DFT results

HSE06+D3 predicts that BiSb5Se4S2Te3 [P1, no. 1] has a conventional cell volume (Z = 1) of 434.4 Å³ and a volume per atom of 28.96 Å³.
r2SCAN predicts that TaIr2B2 [Cc, no. 9] has a cell volume (20 atoms) of 229.8 Å³.
PBEsol predicts that Lu2ScInN4 [P4/mmm, no. 123] has a cell volume V of 100.6 Å³ and a number of atoms in the cell of 8.
r2SCAN gives RuCo2Si4 [R-3m, no. 166] a cell volume V (hexagonal axes, Z = 3) of 274.3 Å³.
PBEsol gives MgHg4Se2Te3 [R3m, no. 160] a unit-cell volume (hexagonal axes, 30 atoms) of 958.2 Å³.
BEEF-vdW predicts that PtNiGe [P4/nmm, no. 129] has a cell volume V (Z = 2) of 85.02 Å³ and a volume per atom of 14.17 Å³.
r2SCAN+rVV10 gives Hg2SbOF6 [Fd-3m, no. 227] a cell volume V (80 atoms) of 1158 Å³ and a volume per atom of 14.48 Å³.
r2SCAN predicts that Ta3WMo2 [Cmmm] has a unit cell volume of 200.5 Å³, a number of formula units Z of 2 and a volume per atom of 16.71 Å³.
r2SCAN predicts that KZn3InO5 [R3m, no. 160] has a conventional cell volume (hexagonal axes) of 386.1 Å³ and a number of formula units Z of 3.
r2SCAN+U gives Mn2O3(OH) [Pc, no. 7] a unit cell volume of 121.7 Å³, a number of formula units Z of 2 and a volume per atom of 8.690 Å³.
r2SCAN gives AuSc3O6 [P-1, no. 2] a unit cell volume (Z = 1) of 114.6 Å³.
r2SCAN predicts that Sc2Ru4ZnGa [P4/mmm, no. 123] has a unit cell volume of 118.1 Å³ and a number of atoms in the cell of 8.
r2SCAN predicts that SrPbZrTiO6 [I-4, no. 82] has a unit cell volume (Z = 2) of 260.5 Å³.
GFN1-xTB (tight binding) gives Sn2Si [C2/m, no. 12] a unit-cell volume of 347.3 Å³, a number of atoms in the cell of 12 and a volume per atom of 28.94 Å³.
rMS-RPBEl predicts that Sc3O4Br [P4/mmm] has a unit-cell volume of 121.7 Å³ and a number of formula units Z of 1.
PET-OMAD-S (machine-learned potential) gives HfTiN2 [R-3m] a volume of the conventional unit cell (hexagonal axes) of 124.6 Å³ and a number of atoms in the cell of 12.
rev-vdW-DF2 gives GeH2Br2 [P21] a unit cell volume of 221.2 Å³ and a number of atoms in the cell of 10.
r2SCAN gives Ti4HfSiN2 [P-6m2] a cell volume V of 108.0 Å³ and a number of formula units Z of 1.
HSE06+D3(BJ) gives TaNbTiSnS8 [P-1] a volume of the unit cell (12 atoms) of 233.0 Å³.
PBE predicts that orthorhombic BaF2 [Pnma] has a unit cell volume of 222.9 Å³ and a number of atoms in the cell of 12.
HSEsol gives ordered Mg0.25Cd0.75S [P3m1, no. 156] a unit cell volume of 192.3 Å³, a number of atoms in the cell of 8 and a volume per atom of 24.04 Å³.
PET-OMat-S (machine-learned potential) predicts that ScAlSi2 [P-3m1, no. 164] has a unit cell volume (Z = 2) of 143.6 Å³ and a volume per atom of 17.95 Å³.
PBE predicts that In2NP [P3m1, no. 156] has a unit-cell volume of 83.94 Å³ and a number of formula units Z of 1.
r2SCAN+U predicts that Ba2CrNpO6 [Fm-3m] has a volume of the conventional unit cell of 571.2 Å³ and a number of formula units Z of 4.
HSE06 predicts that hexagonal YSi2 has a conventional cell volume of 56.64 Å³ and a number of atoms in the cell of 3.
HSE06 predicts that SnHg3Se4 [I-42m, no. 121] has a conventional cell volume (16 atoms) of 506.2 Å³.
r2SCAN predicts that MnGa [Pm-3m, no. 221] (remark: doubtful) has a unit cell volume of 28.53 Å³ and a number of formula units Z of 1.
LDA gives AgCu2Pt [P-6m2, no. 187] a cell volume V of 53.34 Å³, a number of formula units Z of 1 and a volume per atom of 13.33 Å³.
r2SCAN+D3(BJ) gives PtNO2F6 [Cmmm, no. 65] a unit cell volume (Z = 2) of 254.4 Å³.
r2SCAN predicts that MgZnO2 [R-3m, no. 166] has a cell volume (hexagonal axes) of 228.2 Å³ and a number of formula units Z of 6.
SevenNet-0 (machine-learned potential) predicts that AlNiCu [P3m1, no. 156] has a cell volume V of 37.53 Å³, a number of atoms in the cell of 3 and a volume per atom of 12.51 Å³.
PBEsol gives GaGe [F-43m] a unit cell volume of 187.7 Å³ and a number of atoms in the cell of 8.